Calculations on C₅H₅Cs (Pnma, no. 62) with hybrid DFT (HSE06) yield a calculated Eg of 5.04 eV.
With hybrid DFT (HSE06), we obtain for At₂Eu₂Se (R3̄m, no. 166) a calculated Eg of 1.67 eV.
When La2SiO5 (P21/c) is measured, the optical gap is 4.94 eV (undoped, indirect-allowed Tauc plot, diffuse reflectance). Calculations on La2SiO5 (P21/c) with DFT (r2SCAN) yield a calculated Eg of 4.98 eV.
Calculations on As₆La₂Sr₃U (C2/m, no. 12) with hybrid DFT (HSE06) yield a calculated Eg of 1.19 eV.
When OsS2 (Pa-3) is measured, the optical gap is 2.0 eV (298 K). With evGW0, we obtain for pyrite-type OsS₂ (geometry optimized with r2SCAN) a calculated Eg of 0.46 eV.
Measurements on MgTe (phase not stated) find a band gap of 3.49 eV. With hybrid DFT (HSE06), we obtain for NaCl-type MgTe a calculated Eg of 1.07 eV.
Experimentally, PtS (P42/mmc) has an optical gap of 0.8 eV (298 K). With hybrid DFT (HSE06), we obtain for tetragonal PtS (geometry optimized with r2SCAN) a calculated Eg of 1.66 eV.
Calculations on CuNiSn (I4mm, no. 107) (pressure: 8 GPa) with PBEsol+DMFT yield a calculated Eg of 0.00 eV.
With an optimally tuned hybrid with spin-orbit coupling, we obtain for PbHg2F6 (Cmce) a calculated Eg of 4.04 eV.
Calculations on C₄H₄N₈ (P2₁/c, no. 14) with hybrid DFT (HSE06) yield a calculated Eg of 3.40 eV.
Calculations on Ir₃Y₅ (P6₃/mcm, no. 193) with DFT (r2SCAN) yield a calculated Eg of 0.00 eV.
Calculations on Cu₂F₈Pa (I4̄2m, no. 121) with DFT (r2SCAN) yield a calculated Eg of 0.00 eV.
Calculations on AgMg₄Ti (P4/mmm, no. 123) (lattice parameters set to Mg₄ScAg values) with TM yield a calculated Eg of 0.00 eV.
With DFT (r2SCAN), we obtain for Ni5Ir10Au3 (P4/mmm) a calculated Eg of 0.00 eV.
Calculations on K3Sn2Br7 (I4/mmm) with hybrid DFT (HSE06) yield a calculated Eg of 1.24 eV.
Calculations on Na14LaTcSi4O20 (I-4) with an optimally tuned hybrid with spin-orbit coupling yield a calculated Eg of 3.66 eV.
In experiments on RhTa3 (A15, Pm-3n), the band gap is 0 eV (a metal, no gap). With hybrid DFT (HSE06), we obtain for RhTa₃ (Fm3̄m, no. 225) a calculated Eg of 0.00 eV.
Calculations on InLaY₂ (Pmm2, no. 25) with hybrid DFT (HSE06) yield a calculated Eg of 0.00 eV.
With hybrid DFT (HSE06), we obtain for AcNaSe₂Sr₂Te₂ (P2/m, no. 10) ([010] axis strained by +3%, remaining dimensions unchanged) a calculated Eg of 2.13 eV.
With RS-DDH, we obtain for ordered AgTa₀.₅Nb₀.₅O₃ (R3, no. 146) a calculated Eg of 3.50 eV.
Calculations on the AgCuHf₂ (110) surface (P4mm, no. 99) (d_slab = 11.7 Å) with GAM yield a calculated Eg of 0.00 eV.
With r2SCAN+rVV10, we obtain for Cd2MnCl6 (P-31m) a calculated Eg of 2.99 eV.
In the lab, V3O5 (P2/c) shows an optical gap of 0.62 eV (298 K). Calculations on V3O5 (P2/c) with hybrid DFT (HSE06) yield a calculated Eg of 1.68 eV.
With r2SCAN+rVV10, we obtain for C₇H₆ClNS (P1̄, no. 2) a calculated Eg of 2.46 eV.